| formula | space group | case | method | result |
|---|---|---|---|---|
| As$_2$BaSi | I$\bar{4}$2d | temperature: 600, bands: hse06, carriers: holes, doping: 19 | AMSET without the carriers' screening of phonons (r2SCAN's bands fitted to HSE06's, with spin-orbit coupling) | μ$_h$ (AMSET, 600 K) 37 cm² V⁻¹ s⁻¹; μ$_h$ (AMSET, 600 K, second-best axis) 26 cm² V⁻¹ s⁻¹; ratio of POP to total scattering rate for holes in the pristine crystal at T = 600 K 97 %; polar optical phonon scattering rate of holes in the pure crystal at 600 K 114.8 per ps; AMSET-calculated mobility at 600 K for a hole concentration of 10¹⁹ cm⁻³ 34 cm² V⁻¹ s⁻¹; σ (p = 10¹⁹ cm⁻³, 600 K, AMSET) 54 S/cm |
| AcAs | Fm$\bar{3}$m | temperature: 600, carriers: holes, doping: 19 | AMSET, without screening, in r2SCAN with spin-orbit coupling | μ$_h$ (AMSET, 600 K) 32 cm² V⁻¹ s⁻¹; Seebeck coefficient calculated with AMSET at 600 K and a hole concentration of 10¹⁹ cm⁻³ 142 μV K⁻¹; AMSET power factor S²σ at optimal hole doping at 600 K 26.9 μW/(cm K²) |